Calculated properties

Ga2SeS2 (Cc) by r2SCAN meta-GGA => volume 23.3 Å³ per atom
KFeGaF6 (C2/c) by r2SCAN+U => field gradient Vzz (K) -1.31 ×10²¹ V/m², field gradient's asymmetry (K) 0.19, quadrupole coupling size (K) 1.91 MHz, highest NQR line (K) 0.962 MHz, field gradient Vzz (Fe) 18.8 ×10²¹ V/m², field gradient's asymmetry (Fe) 0.43